Calculated properties

At the Eliashberg theory (on r2SCAN's linear response, with PBEsol's spin-orbit correction) level, tetragonal Hf3Te2 (space group I4/mmm) shows a γ (r2SCAN, with SOC correction if any) of 5.87 mJ/(mol K²), a T_c (anisotropic Eliashberg, r2SCAN, any SOC correction included) of 0.4 K, an electron-phonon coupling strength of 0.38, a superconducting transition temperature from isotropic Eliashberg theory of 0.0 K, a λ_ep⟨(ħω)²⟩ in r²SCAN, including any correction for spin–orbit coupling of 43 meV² and an ω_log (r2SCAN, with any SOC correction) of 8.6 meV.

At the Eliashberg theory (on r2SCAN's linear response, with PBEsol's spin-orbit correction) level, orthorhombic La4PtSe3 (space group Cmmm) shows a γ (r2SCAN, with SOC correction if any) of 15.54 mJ/(mol K²), a T_c (anisotropic Eliashberg, r2SCAN, any SOC correction included) of 0.0 K, an electron-phonon coupling strength of 0.34, a superconducting transition temperature from isotropic Eliashberg theory of 0.0 K, a λ_ep⟨(ħω)²⟩ in r²SCAN, including any correction for spin–orbit coupling of 49 meV² and an ω_log (r2SCAN, with any SOC correction) of 10.1 meV.

According to r2SCAN with the coupling to phonons, tetragonal CoGe4Ni (space group P4/mmm) (spin-orbit: if heavy) has a γ (r2SCAN, with SOC correction if any) of 4.28 mJ/(mol K²).

According to r2SCAN with the coupling to phonons, LiMg3Ti2B12 (space group P6mm) (spin-orbit: if heavy) has a γ (r2SCAN, with SOC correction if any) of 9.34 mJ/(mol K²).

According to r2SCAN with the coupling to phonons, orthorhombic Nb4NiZr4 (space group Cmcm) (spin-orbit: if heavy) has a γ (r2SCAN, with SOC correction if any) of 49.15 mJ/(mol K²).

According to r2SCAN with the coupling to phonons, Sc5Ru3 (space group P63/mcm) has a γ (r2SCAN, with SOC correction if any) of 18.85 mJ/(mol K²).

According to r2SCAN with the coupling to phonons, cubic CrN2Rb (space group Fd-3m) (spin-orbit: if heavy) has a γ (r2SCAN, with SOC correction if any) of 5.82 mJ/(mol K²).

At the r2SCAN with the coupling to phonons level, orthorhombic Ni3Sr2 (space group Cmce) shows a γ (r2SCAN, with SOC correction if any) of 6.60 mJ/(mol K²).

According to Eliashberg theory (on r2SCAN's linear response, with PBEsol's spin-orbit correction), hexagonal Au2BaPd3 (space group P6/mmm) has a γ (r2SCAN, with SOC correction if any) of 7.68 mJ/(mol K²), a T_c (anisotropic Eliashberg, r2SCAN, any SOC correction included) of 0.0 K, a r2SCAN electron-phonon coupling constant λ including any spin-orbit correction of 0.24, a T_c (iso. Eliashberg, r2SCAN, incl. any SOC correction) of 0.0 K, a λ × mean-squared phonon energy of 23.5 meV² and an ω_log (r2SCAN, with any SOC correction) of 8.1 meV.

At the r2SCAN with the coupling to phonons level, Zr6C2N (space group P42/mnm) shows a γ (r2SCAN, with SOC correction if any) of 23.27 mJ/(mol K²).

At the r2SCAN with the coupling to phonons level, Zr4N3 (space group R-3m) shows a γ (r2SCAN, with SOC correction if any) of 12.25 mJ/(mol K²).

At the r2SCAN with the coupling to phonons level, tetragonal Ag2PrSi2 (space group I4/mmm) shows a γ (r2SCAN, with SOC correction if any) of 3.48 mJ/(mol K²).